DFT results

- tetragonal Sr$_{2}$ScPd$_{4}$Sn$_{3}$ (No. 115): r²SCAN Sc quadrupolar coupling constant C$_{Q}$ (absolute value) 18.0 MHz, highest nuclear quadrupole resonance frequency of scandium 3.86 MHz
- LiHgGaCl4 (C2/m): r2SCAN+rVV10 Ga quadrupolar coupling constant C$_{Q}$ (absolute value) 3.49 MHz, highest nuclear quadrupole resonance frequency of gallium 1.96 MHz